Calculated properties

Tl4AsI7 (C2/m) / r2SCAN+rVV10 / As–I nearest-neighbor distance 2.83 Å / Tl–I nearest-neighbor distance 3.35 Å
SnZnAu6Sr2 (C2/m) / r2SCAN / Au–Zn nearest-neighbor distance 2.58 Å / Au–Sn nearest-neighbor distance 2.76 Å / Sr–Au nearest-neighbor distance 3.27 Å
Cs2PrNdS4 (P2/m) / r2SCAN+rVV10 / Nd–S nearest-neighbor distance 2.87 Å / Pr–S nearest-neighbor distance 2.88 Å / Cs–S nearest-neighbor distance 3.49 Å
NpCrRb2Se4 (P2/m) / r2SCAN+rVV10 / Cr–Se nearest-neighbor distance 2.66 Å / Np–Se nearest-neighbor distance 2.88 Å / Rb–Se nearest-neighbor distance 3.31 Å